{"compound": "SiGe5N8", "space_group": "Pm", "method": "GGA-PBEsol", "unit cell volume [Å³]": 168.7, "number of formula units Z": 1}
{"compound": "CaCo2SiGe", "space_group": "I4mm", "method": "LAK", "unit cell volume [Å³]": 157.4, "number of formula units Z": 2}
{"compound": "Ga4Sb3PS4", "space_group": "Cm", "method": "GGA-PBEsol", "unit cell volume (24 atoms) [Å³]": 563.5}
{"compound": "half-Heusler TiPtSn", "space_group": "F-43m", "method": "optB88-vdW", "unit cell volume [Å³]": 240.8, "number of atoms in the cell": 12, "volume per atom [Å³]": 20.07}
{"compound": "Pd5Zn2In2", "space_group": "P4/mmm", "method": "r²SCAN", "unit cell volume (18 atoms) [Å³]": 281.2}
{"compound": "SrHg2Ga2", "space_group": "I4/mmm", "method": "HSE", "unit cell volume (10 atoms) [Å³]": 244.3}
{"compound": "zinc telluride", "method": "AFQMC", "unit cell volume [Å³]": 225.6, "number of atoms in the cell": 8}
{"compound": "Al2Mo2AgCu3", "space_group": "P4mm", "method": "r²SCAN", "unit cell volume [Å³]": 111.7, "number of formula units Z": 1}
{"compound": "V2O5", "space_group": "P-1", "method": "PET-OMAD-S+D3(BJ) (machine-learned potential)", "unit cell volume (Z = 2) [Å³]": 173.2}
{"compound": "PbCaZrRuO6", "space_group": "F-43m", "method": "SevenNet-l3i5 (machine-learned potential)", "unit cell volume (Z = 4) [Å³]": 537.8, "volume per atom [Å³]": 13.44}
{"compound": "C16H13NO5", "space_group": "P-1", "method": "r2SCAN+rVV10", "unit cell volume [Å³]": 642.6, "number of formula units Z": 2}
{"compound": "LaMgZn2", "space_group": "Amm2", "method": "HSEsol", "unit cell volume [Å³]": 185.7, "number of atoms in the cell": 8}